First-principles data

Calculations on orthorhombic Cl1 H5 Rb7 (space group Cmcm) with r2SCAN+rVV10 yield an enthalpy of formation of -0.49 eV atom⁻¹.

With r2SCAN+rVV10, we obtain for triclinic C₂₀H₁₆CoN₆O₁₀ (space group P1̄) an enthalpy of formation of -0.45 eV atom⁻¹.